compound & space group & method & result \\
\hline
Cd1 In4 Mg1 O8 & F$\bar{4}$3m & GGA-PBE & unit-cell volume 792.3 Å³; number of atoms in the cell 56 \\
Ba2 O6 Ti1 Zr1 & Amm2 & GGA-PBEsol & unit-cell volume 276.2 Å³; number of atoms in the cell 20 \\
Mn15Si26 & I-42d & BEEF-vdW & unit-cell volume 1955 Å³; number of atoms in the cell 164 \\
double perovskite Sr$_2$CaWO$_6$ & P2$_1$/c & r2SCAN meta-GGA & unit-cell volume 277.0 Å³; number of formula units Z 2 \\
Co2CO & P-6m2 & GGA-PBE & unit-cell volume (Z = 1) 33.74 Å³; volume per atom 8.434 Å³ \\
As2 Cu3 K1 Rb2 & R$\bar{3}$m & HSE06 hybrid DFT & unit-cell volume (hexagonal axes, 24 atoms) 654.7 Å³ \\
Gd3 O24 Y13 & P1 & r2SCAN meta-GGA & unit-cell volume (Z = 1) 603.2 Å³; volume per atom 15.08 Å³ \\
As1 Ge1 P1 Zn1 & Cc & r2SCAN meta-GGA & unit-cell volume 338.6 Å³; number of formula units Z 4 \\